Calculated properties

Calculations on rhombohedral SrGa2Br6 (R3) with DFT-HSE06 yield a calculated VBM–CBM gap of 4.19 eV.
Calculations on tetragonal Y2PtSe4 (P42/n) with r²SCAN+rVV10 yield a calculated VBM–CBM gap of 1.20 eV.
Calculations on holes in PbP7 (P21/c) with HSE06 + spin-orbit coupling yield a thermoelectric power at 900 K and a carrier density of 1e+18 cm⁻³ of 608 μV/K, a thermoelectric power at 900 K and a carrier density of 1e+19 cm⁻³ of 415 μV/K, a thermoelectric power at 900 K and a carrier density of 1e+20 cm⁻³ of 224 μV/K and a thermoelectric power at 900 K and a carrier density of 1e+21 cm⁻³ of 55 μV/K.
With rev-vdW-DF2, we obtain for monoclinic MnGeSe4 (P2/m) (ferromagnetic (010) planes stacked antiferromagnetically) a net spin moment of 0.00 μ_B/atom.
Calculations on orthorhombic YPdScSe3 (Cmcm) with DFT-r2SCAN yield a conduction-band effective mass along a of 0.35 mₑ, a me*[001] of 0.70 mₑ and a b-axis electron effective mass of 4.0 mₑ.
With DFT-r2SCAN, we obtain for tetragonal Ta2VW3 (P4/mmm) a CIELAB lightness L* of 78, an a* of 1, a CIELAB yellow-blue coordinate b* of 0.00 and a metric chroma C*ab of 1.
With DFT-HSE06, we obtain for a vacant S site in tetragonal Ag2HgSiS4 (I-42m) a (2+/0) defect level above the top of the valence band of 0.71 eV and a (2+/0) defect level below the bottom of the conduction band of 0.82 eV.
With DFT-r2SCAN, we obtain for tetragonal Ca2Au5Si2 (P4/mmm) a width of the hyperbolic region of 0.00 eV and a mean ε2 over 800–2500 nm (interband only, no Drude term) of 32.
With DFT-r2SCAN, we obtain for the (0001) surface of CaNi3 (R-3m) (ending in half a plane of Ni over Ca) an E_vac − EF of 2.74 eV.
Calculations on hexagonal Hf2Cr3Si (P63/mmc) with DFT-HSE06 yield a DOS near EF (about ±0.4 eV) of 0.657 states/eV per atom.
With the study of adsorption in HSE06 (starting from r²SCAN's structures), we obtain for orthorhombic HfRuSi(231) surface (Ima2) a hybrid-DFT (HSE06) adsorption energy for *H of -1.253 eV.
Calculations on orthorhombic TaNi2Sb2 (Pnma) with r²SCAN+rVV10 yield an electron occupation of the 5p subshell per antimony atom of 3.3 and an occupied Sb 5p band centre relative to EF of -3.09 eV.